First-principles data

| crystal | space group | method | remark | result |
|---|---|---|---|---|
| In2Se | P63/mmc | r2SCAN | - | unit cell volume 168.8 Å³; number of atoms in the cell 6 |
| Sr2GeAs2 | P21/c | r2SCAN+rVV10 | - | unit cell volume (20 atoms) 548.4 Å³ |
| Zn4CdS3Te2 | Imm2 | Stillinger-Weber (force field) | - | unit cell volume 483.3 Å³; number of formula units Z 2 |
| Cd3SSe2 | Immm | r2SCAN | - | unit cell volume 265.6 Å³; number of formula units Z 2 |
| Sr2Ta2O7 | Cmc21 | PBEsol | - | unit cell volume (Z = 4) 610.3 Å³ |
| Li2Ag5In | I4/mmm | r2SCAN | - | unit cell volume (Z = 2) 273.9 Å³ |
| Mn2CoGa | F-43m | PBEsol | doubtful | unit cell volume 181.7 Å³; number of formula units Z 4 |
| CaVO2H | P4/mmm | PBEsol | - | unit cell volume (Z = 1) 50.42 Å³ |
| orthorhombic NiTiSi | - | r2SCAN | - | unit cell volume (Z = 4) 155.7 Å³ |
| Mg2CdO3 | P3m1 | MACE-MPA-0 (machine-learned potential) | - | unit cell volume 82.35 Å³; number of atoms in the cell 6; volume per atom 13.72 Å³ |
| Cs2TeSe2 | Cmc21 | PET-OMAD-S (machine-learned potential) | - | unit cell volume (20 atoms) 726.5 Å³ |
| NbBaNO2 | P4mm | PET-OMAD-S (machine-learned potential) | - | unit cell volume 70.78 Å³; number of atoms in the cell 5; volume per atom 14.16 Å³ |
| urea phase IV (CH4N2O) | - | rVV10 | doubtful | unit cell volume 129.4 Å³; number of formula units Z 2; volume per atom 8.087 Å³ |
| PdCaSi | P4/nmm | SCAN | - | unit cell volume 121.4 Å³; number of formula units Z 2; volume per atom 20.23 Å³ |
| ZrLi2S3 | C2/m | PBE | - | unit cell volume 433.7 Å³; number of atoms in the cell 24 |
| Sn2C | P-3m1 | r2SCAN | - | unit cell volume 62.73 Å³; number of formula units Z 1; volume per atom 20.91 Å³ |
| Al4Pd3Ag3La2 | Amm2 | MACE-MPA-0 (machine-learned potential) | - | unit cell volume 472.0 Å³; number of atoms in the cell 24 |
| Sr3SnO | R-3m | r2SCAN+rVV10 | - | unit cell volume (hexagonal axes, Z = 9) 1230 Å³ |
| PdBaAs2 | Cmcm | r2SCAN | - | unit cell volume (Z = 4) 377.9 Å³; volume per atom 23.62 Å³ |
| C15 HfNi2 | Fd-3m | PET-MAD-S 1.6 (machine-learned potential) | - | unit cell volume (Z = 8) 323.0 Å³ |
| LuO2H2Cl | P21/m | r2SCAN+rVV10 | - | unit cell volume 134.9 Å³; number of formula units Z 2 |
| alpha-GaLiO2 | - | PBEsol | - | unit cell volume (hexagonal axes, Z = 3) 106.0 Å³ |
| InCoIrHf | Imm2 | HSE06 | - | unit cell volume (Z = 2) 131.9 Å³ |
| Cd4KP3 | R-3m | r2SCAN | - | unit cell volume (hexagonal axes, 24 atoms) 589.0 Å³ |